Crystal	Symmetry	Theory	Result
FeN	Cmcm	r²SCAN	magnetic moment per formula unit 0.00 μB
CoNiBe3	I4mm	r²SCAN	magnetic moment per formula unit 0.00 μB
FeWCl6	Cc	r2SCAN+U+rVV10	net moment per formula unit 2.0 μB
HBO2	P212121	r²SCAN	net moment 0.00 μB per formula unit